DFT results

monoclinic NaFeTi3O8 (Cm, #8) by HSE06 => Young's modulus in HSE06 208 GPa, shear modulus in HSE06 79 GPa, bulk modulus 189 GPa